Simulation summary

r2SCAN meta-GGA predicts that monoclinic BiCuS$_3$Sr in P2$_1$/m has an average Sr vibrational frequency ω$_{av}$ of 107 cm⁻¹, an average Bi vibrational frequency ω$_{av}$ of 76 cm⁻¹, an average Cu vibrational frequency ω$_{av}$ of 96 cm⁻¹ and an average S vibrational frequency ω$_{av}$ of 204 cm⁻¹. r2SCAN meta-GGA predicts that tetragonal AlMg$_4$Pd$_5$ in P4/mmm has an Im ε$_{inter}$ at ħω = 3 eV of 7.1 and an Im ε$_{inter}$ at ħω = 5 eV of 4.7. r2SCAN meta-GGA gives BaCa2MgSi2O8 in P-3 an aa component of the lattice thermal conductivity tensor at 300 K (BTE with r2SCAN force constants) of 3.19 W m-1 K-1, a b-axis lattice thermal conductivity at 300 K from the Boltzmann transport equation with r2SCAN of 3.19 W m-1 K-1, a phonon thermal conductivity along the c axis at 300 K from r2SCAN Boltzmann transport calculations of 3.81 W m-1 K-1, a mean free path above which phonons carry half of the heat at 300 K (Boltzmann transport, r²SCAN) of 12.2 nm, an isotopically pure average lattice thermal conductivity at 300 K (r2SCAN, BTE) of 3.42 W m-1 K-1 and a four-phonon scattering fraction for heat-carrying modes at 300 K from the Boltzmann transport equation with r2SCAN of 12.5 %. r2SCAN meta-GGA predicts that orthorhombic O$_7$TaY$_3$ in Cmcm has a % change in a per 1% change in cell volume of 0.42, a percent change in lattice parameter b per 1% change in volume of 0.32 and an axial strain ε$_c$ (%) at a volume strain of 1% of 0.26. r²SCAN shifted to the HSE06 gap predicts that Be4TeO7 in F-43m has a n(0) of 1.74, an ε$_∞$ of 3.02, an optical constant n at 589 nm of 1.76, an Abbe's number of 55, a direct absorption edge (α = 1 μm⁻¹) of 4.55 eV and a calculated offset of the absorption onset above the band gap of 1.02 eV. HSE06 hybrid DFT predicts that CsYTeSe in R3m (on the lattice of CsAcTeSe) has a calculated E$_{gap}$ of 2.65 eV. r2SCAN meta-GGA gives monoclinic Li$_3$PaSe$_4$ in P2/c a conduction-band density-of-states effective mass of 17 m_0, an effective density of states at the conduction band edge at 300 K of 1.7e+21 cm^-3, an energy of the next conduction band above the lowest one of 0.00 eV, a valence-band hole effective mass of 1.1 m_0, a DOS effective mass m*$_{DOS}$ (holes) of 3.1 m_0 and a N$_V$ (300 K) of 1.4e+20 cm^-3. r²SCAN + SOC predicts that cubic ordered In$_{0.75}$Ga$_{0.25}$P in P$\bar{4}$3m has an intrinsic σ/τ at 900 K of 0.0039 ×10¹⁸ per Ω m s. r²SCAN+rVV10 predicts that Bi12Te17 in C2/m has a magnetic moment of 0.00 μB/atom. HSE06 hybrid DFT gives YPtAuAg in I-4m2 a lowest optical-branch frequency at the BZ center (negative for an imaginary mode) of 89.75 cm⁻¹. r²SCAN+rVV10 gives monoclinic CaCoSr in C2/m a relative change in magnetic moment per unit volumetric strain, (dM/M)/(dV/V) of 0.37 and a B of 17.1 GPa. r²SCAN+rVV10 predicts that monoclinic C$_8$H$_8$FNO in Cc has a mean Bader effective charge Q$_B$ of C of 0.29 e, a mean Bader effective charge Q$_B$ of H of 0.13 e, a mean Bader effective charge Q$_B$ of O of -1.28 e, a mean Bader effective charge Q$_B$ of N of -1.36 e and a mean Bader effective charge Q$_B$ of F of -0.70 e. r2SCAN meta-GGA gives orthorhombic Ca$_2$Ir$_2$La in Immm a distance between nearest iridium atoms of 2.59 Å, a closest La–Ir contact distance of 2.84 Å and a closest Ca–Ir contact distance of 3.12 Å. r²SCAN+rVV10 predicts that non-crystalline Si$_{21.9}$Na$_{12.1}$Al$_{6.5}$O$_{59.5}$ (remark: a learned potential made the glass) has a material density of 2.40 g/cm3. r2SCAN meta-GGA gives orthorhombic Ba$_6$FS$_{15}$Ti$_5$ in C222$_1$ a conduction-band density-of-states effective mass of 3.1 m_0, an effective density of states at the conduction band edge at 300 K of 1.4e+20 cm^-3, an energy offset of the next same-spin conduction band of 0.00 eV, a valence-band hole effective mass of 2.4 m_0, a DOS effective mass m*$_{DOS}$ (holes) of 2.1 m_0 and a N$_V$ (300 K) of 7.8e+19 cm^-3. Experimentally, La2Si2O7 (monoclinic, P21/c) has a density of 4.85 g/cm³. r2SCAN meta-GGA predicts that H-type lanthanum disilicate in P$\bar{1}$ has a formation energy relative to the convex hull of 0.0 meV per atom, an atomization energy per atom of 6.86 eV atom⁻¹ and a D$_{calc}$ of 5.09 g/cm3.